Computed values

With hybrid DFT (HSE06), we obtain for the Rh$_2$In$_3$(0001) surface [P$\bar{3}$m1, trigonal] (21.9 Å slab) a density of states within about 0.2 eV of the Fermi level of 0.429 states/eV per atom.
Calculations on a silicon dopant on a gallium site (Si$_{\mathrm{Ga}}$) in Ga$_3$AlN$_4$ [Pm, monoclinic] (Wyckoff site 1b, x = 0.0, y = 0.5, z = 0.5) with hybrid DFT (HSE06) yield a transition level below conduction band (+1/0) of 0.04 eV.
Calculations on BaYGe$_2$ [Cmcm, orthorhombic] with PET-OMat-S (machine-learned potential) yield a bulk modulus of 45 GPa.
With DFT (r2SCAN), we obtain for barium metatantalate [P6$_3$/mcm, hexagonal] a density of 7.03 g/cm³ and an energy above competing phases of 15 meV/atom. In the lab, BaTa2O6 (hexagonal, P6/mmm) shows a density of 7.65 g/cm³ (experimental density).
With r2SCAN with HSE06 band edges, we obtain for a fluorine dopant on an oxygen site (F$_{\mathrm{O}}$) in potassium orthostannate [P$\bar{1}$, triclinic] (2i Wyckoff site with reduced coordinates (0.03, 0.8, 0.88)) (remark: further charges may be stable) a transition level above valence band (+1/-1) of 3.16 eV and a transition level below conduction band (+1/-1) of 0.85 eV.
Calculations on the rhombohedral IrF$_3$(10$\bar{1}$1)/cubic YN(100) interface with r2SCAN+rVV10 with HSE06 band edges yield a valence offset (film less substrate) of -0.27 eV and a conduction offset (film less substrate) of 1.90 eV.
With DFT (r2SCAN), we obtain for Sc$_5$Sb$_3$ [Pnma, orthorhombic] a bulk modulus of 78 GPa.
With DFT (r2SCAN), we obtain for strontium metaniobate [C2/c, monoclinic] a formation energy of -3.1 eV per atom.